Computed values

- Zn5Mg3O8 (#38): vdW-DF2 cell volume 432.3 Å³, number of atoms in the cell 32
- BaSrCe2O6 (R3): DFT (r2SCAN) volume of the unit cell (hexagonal axes) 527.4 Å³, number of formula units Z 3
- Ni2CoFe (#6): EAM (force field) (remark: doubtful: it relaxed to a cell whose proportions differ from the given one's by over 8%) cell volume (12 atoms) 133.5 Å³, volume per atom 11.13 Å³
- BiSr2SbO6 (#12): DFT (r2SCAN) unit cell volume 295.5 Å³, number of atoms in the cell 20
- SrAg5 (P6/mmm): DFT (r2SCAN) volume of the conventional unit cell 129.8 Å³, number of formula units Z 1
- cubic SrRuO3 (Pm-3m): SevenNet-0 (machine-learned potential) cell volume 63.11 Å³, number of formula units Z 1
- Cd4Ni13Gd6 (#229): PBE+U unit cell volume (Z = 2) 788.0 Å³
- Bi2RhSe4Br (C2/m): r2SCAN+rVV10 conventional cell volume 410.6 Å³, number of formula units Z 2
- Mn3Na2RbP3 (#129): DFT (r2SCAN) unit cell volume (Z = 2) 386.1 Å³
- SnRu2SeS2 (#7): PET-MAD-S 1.6 (machine-learned potential) unit cell volume 214.7 Å³, number of atoms in the cell 12
- Sr3Ca3CuNi4O15 (C2): DFT (r2SCAN) unit cell volume (52 atoms) 614.1 Å³, volume per atom 11.81 Å³
- Rb2AgCmBr6 (Fm-3m): r2SCAN+rVV10 volume of the unit cell 1408 Å³, number of atoms in the cell 40, volume per atom 35.20 Å³
- MoReO6 (#123): DFT-PBEsol conventional cell volume (Z = 1) 107.8 Å³, volume per atom 13.48 Å³
- SnCoBa2 (#160): DFT (LDA) (remark: doubtful) unit-cell volume (hexagonal axes, 12 atoms) 432.7 Å³, volume per atom 36.06 Å³
- VNbAu2S4 (#187): DFT (r2SCAN) cell volume V 145.0 Å³, number of atoms in the cell 8
- TlRb2Sb3 (#160): r2SCAN+rVV10 volume of the unit cell (hexagonal axes, 18 atoms) 661.0 Å³, volume per atom 36.72 Å³